| crystal | space group | theory | result |
|---|---|---|---|
| Ir-Pt-Ag compound IrPt<sub>6</sub>Ag | P4/mmm | PET-OMat-S (machine-learned potential) | unit-cell volume 125.3 Å³; number of atoms in the cell 8; volume per atom 15.66 Å³ |
| lanthanum telluride (LaTe<sub>3</sub>) | Cmcm | DFT (LDA) | unit-cell volume 498.8 Å³; number of atoms in the cell 16 |
| francium rubidium telluride (FrRbTe<sub>5</sub>) | Cm | r²SCAN+rVV10 | volume of the conventional unit cell (Z = 2) 574.6 Å³ |
| tantalum vanadium chromium nitride (TaV<sub>2</sub>CrN<sub>4</sub>) | R3m | DFT (r2SCAN) | cell volume V (hexagonal axes) 228.7 Å³; number of atoms in the cell 24 |